Simulation summary

We ran Boltzmann equation in r²SCAN+U on pyrochlore Lu2V2O7 (Fd-3m) (temperature: 300) and found that its mode-averaged phonon linewidth normalized by frequency at 300 K in r2SCAN with a Hubbard U correction is 14.1 %.